Calculated properties

| Crystal | Theory | Result |
|---|---|---|
| Cs2PbCl6 (100)/Cs2SnCl6 (100) interface, lattice match 3 | r2SCAN+rVV10 | work per unit area to separate the interface into two free surfaces 0.570 J/m^2; shortest nearest-neighbor distance across the interface 3.64 angstrom; interfacial dipole energy 0.0733 eV |
| YCo5 (10-10)/CuTe (001) interface | r2SCAN+rVV10 | work per unit area to separate the interface into two free surfaces 1.87 J/m^2; shortest nearest-neighbor distance across the interface 2.45 angstrom; work function difference (YCo5 minus CuTe) -1.39 eV |
| In (110)/Nb4N5 (001) interface | r2SCAN+rVV10 | work per unit area to separate the interface into two free surfaces 0.925 J/m^2; shortest nearest-neighbor distance across the interface 3.10 angstrom; work function difference (In minus Nb4N5) 1.11 eV |
| Ni3P (110)/ScAl3 (100) interface | r2SCAN+rVV10 | work per unit area to separate the interface into two free surfaces 2.99 J/m^2; shortest nearest-neighbor distance across the interface 2.28 angstrom; work function difference (Ni3P minus ScAl3) 0.45 eV |